Simulation summary

With r2SCAN+rVV10, we obtain for NaIn5Te6 (#164) a volume of the unit cell of 355.2 Å³ and a number of formula units Z of 1.
With r2SCAN, we obtain for SrMgHfPt2 (#119) a volume of the unit cell of 224.8 Å³ and a number of formula units Z of 2.
Calculations on Ti3MoC4 (R-3m) with r2SCAN yield a volume of the unit cell (hexagonal axes, Z = 3) of 243.6 Å³ and a volume per atom of 10.15 Å³.
Calculations on HfNbRu2Mo4 (#123) with PBEsol yield a volume of the unit cell (8 atoms) of 124.3 Å³.
With r2SCAN, we obtain for lithium hydride (#225) a volume of the unit cell (Z = 4) of 64.24 Å³ and a volume per atom of 8.030 Å³.
With r2SCAN, we obtain for CaPt3P2F2 (#12) a volume of the unit cell (Z = 20) of 2544 Å³.
With r2SCAN+rVV10, we obtain for Ta3NbW2Cu2 (Pmm2) a volume of the unit cell of 126.3 Å³ and a number of formula units Z of 1.
With r2SCAN+rVV10, we obtain for InSiPo (R-3m) a volume of the unit cell (hexagonal axes) of 559.4 Å³ and a number of formula units Z of 6.
Calculations on RhTe4 (#14) with r2SCAN+rVV10 yield a volume of the unit cell of 265.6 Å³, a number of atoms in the cell of 10 and a volume per atom of 26.56 Å³.
With optB88-vdW, we obtain for HgGe2SnTe5 (#156) a volume of the unit cell of 277.0 Å³, a number of formula units Z of 1 and a volume per atom of 30.78 Å³.
With rigid-ion Morse (force field), we obtain for Mg2Zn3O5 (I-4m2) a volume of the unit cell of 236.7 Å³, a number of formula units Z of 2 and a volume per atom of 11.84 Å³.
With r2SCAN, we obtain for Rb2IrO2F4 (#12) a volume of the unit cell (Z = 2) of 295.1 Å³ and a volume per atom of 16.39 Å³.
With r2SCAN, we obtain for Cs2BiCu3F12 (#166) a volume of the unit cell (hexagonal axes, Z = 3) of 867.8 Å³.
Calculations on HfWO4 (#4) with PBE yield a volume of the unit cell (Z = 2) of 133.3 Å³.
With r2SCAN, we obtain for RuRh2Ge4 (#12) a volume of the unit cell (14 atoms) of 236.3 Å³.
Calculations on Li2BaO2 (#164) with BEEF-vdW yield a volume of the unit cell (5 atoms) of 71.02 Å³.
Calculations on Ga4AlAs2Sb3 (Imm2) with PBEsol yield a volume of the unit cell (20 atoms) of 523.8 Å³.
With SevenNet-0 (machine-learned potential), we obtain for SiGe (#44) a volume of the unit cell of 437.1 Å³, a number of formula units Z of 10 and a volume per atom of 21.86 Å³.
With r2SCAN+rVV10, we obtain for K2PdSeS (#12) a volume of the unit cell of 500.6 Å³ and a number of atoms in the cell of 20.
Calculations on AgMgZnInTe4 (I-4) with r2SCAN+rVV10 yield a volume of the unit cell (Z = 2) of 512.0 Å³ and a volume per atom of 32.00 Å³.
With PET-MAD-S 1.6 (machine-learned potential), we obtain for CrReO6 (#123) a volume of the unit cell of 99.33 Å³ and a number of atoms in the cell of 8.
With PBEsol, we obtain for HgAlN3O6 (R3) a volume of the unit cell (hexagonal axes, Z = 3) of 702.2 Å³.
Calculations on calcium bromide (#62) with r2SCAN yield a volume of the unit cell (Z = 4) of 342.5 Å³.
With r2SCAN, we obtain for Na2RuPdAs2 (#129) a volume of the unit cell (12 atoms) of 235.0 Å³ and a volume per atom of 19.58 Å³.